compound; space group; functional; result
Ni3CoSn3; Cm, monoclinic; MACE-MPA-0 (machine-learned potential); "cell volume V (14 atoms) 231.1 Å³; volume per atom 16.50 Å³"
Ni3BiN; Pm-3m, cubic; r2SCAN+rVV10; unit cell volume (5 atoms) 61.30 Å³
Li2PbSnS2Se2; C2; r2SCAN; unit cell volume (16 atoms) 388.5 Å³
Pb4Cd2Te5Se; C2/m, monoclinic; r2SCAN; volume of the unit cell (24 atoms) 763.9 Å³
VRh; P2/m, monoclinic; PBEsol; "cell volume V 79.04 Å³; number of atoms in the cell 6"
Y3Al2; P4_2/mnm, tetragonal; SevenNet-l3i5 (machine-learned potential); "conventional cell volume (20 atoms) 520.6 Å³; volume per atom 26.03 Å³"
RbMgRhH6; F-43m; PBEsol; "unit cell volume 404.1 Å³; number of atoms in the cell 36"
LiSn4Te5; C2/m; r2SCAN+rVV10; "unit-cell volume (20 atoms) 598.0 Å³; volume per atom 29.90 Å³"
Re3As7; Im-3m, cubic; r2SCAN; "volume of the conventional unit cell 680.0 Å³; number of formula units Z 4; volume per atom 17.00 Å³"
CuInCl4; R-3m; MACE-MPA-0 (machine-learned potential); cell volume V (hexagonal axes, 18 atoms) 452.3 Å³
Sc5Si3; P6_3/mcm, hexagonal; PBE; "conventional cell volume 314.7 Å³; number of formula units Z 2; volume per atom 19.67 Å³"
VAlB4; Pmmm, orthorhombic; LAK; "unit-cell volume 48.31 Å³; number of atoms in the cell 6; volume per atom 8.053 Å³"